First-principles data

Formula	Symmetry	Theory	Result
tetragonal Sc3NiZn2	P4/mmm	DFT (r2SCAN)	conventional cell volume 105.2 Å³; number of formula units Z 1; volume per atom 17.53 Å³
KAgHg2Cl6	C2/c	r²SCAN+rVV10	conventional cell volume 1064 Å³; number of atoms in the cell 40; volume per atom 26.60 Å³
Ba3SbBO3	P63/mmc	DFT (PBE)	conventional cell volume (Z = 2) 401.9 Å³
hexagonal LaVO4	P6_422	DFT (r2SCAN)	conventional cell volume (Z = 3) 321.7 Å³; volume per atom 17.87 Å³